{"compound": "Li7Si2NO10", "space_group": "Cm", "method": "r2SCAN meta-GGA", "total magnetic moment per formula unit [μB]": 0.00}
{"compound": "MnFeLa2O6", "space_group": "#225", "method": "AM05", "remark": "another spin order may be lower", "total magnetic moment per formula unit [μB]": 5.66}
{"compound": "IrTi15Si16", "space_group": "#8", "method": "r2SCAN meta-GGA", "total magnetic moment per formula unit [μB]": 0.00}
{"compound": "Mn3MoW2B4", "space_group": "#38", "method": "r2SCAN meta-GGA", "remark": "the magnetic order is undecided", "total magnetic moment per formula unit [μB]": 0.00}